Computed values

VMnCoGa (F-43m) by r²SCAN -> magnetic moment per formula unit 0.01 μB
MnCoSi (P-62m) by r²SCAN -> magnetic moment per formula unit 4.22 μB
Ag2HgSnS4 (I-42m) by HSE06+D3 -> magnetic moment per formula unit 0.00 μB
YAmV2O8 (I-4m2) by r²SCAN -> magnetic moment per formula unit 0.00 μB
L12 Fe3Ga (Pm-3m) by PBEsol -> magnetic moment per formula unit 6.87 μB
PrScO3 (praseodymium scandate) (Pnma) by HSE06 (remark: 4f moments left out) -> magnetic moment per formula unit 0.00 μB
NiTeO4 (Imma) by r²SCAN+U+rVV10 -> magnetic moment per formula unit 0.00 μB
ThCr2Si2-type PrCo2Si2 by PBE (remark: 4f moments left out) -> magnetic moment per formula unit 0.00 μB
MoCoSi (F-43m) by PBE (remark: another spin order may be lower) -> magnetic moment per formula unit 0.77 μB
CaCu5-type GdCo5 by PBE -> magnetic moment per formula unit 0.08 μB
Tb4YN3 (R-3m) by r²SCAN (remark: 4f moments left out) -> magnetic moment per formula unit 0.28 μB
HgSb2 (P-3m1) by r²SCAN+D4 -> magnetic moment per formula unit 0.00 μB
La8CoRh3 (R-3m) by r²SCAN -> magnetic moment per formula unit 1.6 μB
MnZrSiO5 (P-1) by PBE+U -> magnetic moment per formula unit 0.00 μB
Pb2FeTaO6 (lead iron tantalate) (P4/mmm) by HSE06 (remark: not the ground state) -> magnetic moment per formula unit 5.0 μB
EuPd2Ge2 (P4/nmm) by PW91 (remark: another spin order may be lower) -> magnetic moment per formula unit 6.89 μB